NH5VSe2O7 (P21/m)
functional: r2SCAN+U shifted to the HSE06 gap
threshold energy for direct absorption of 1 per micrometer: 5.06 eV
computed blueshift of the absorption onset from the bandgap: 1.51 eV
direct-transition absorption coefficient α(589 nm): 0.00 per μm
η_max of an ideal 0.5 μm thick solar cell (direct transitions only): 0.1 %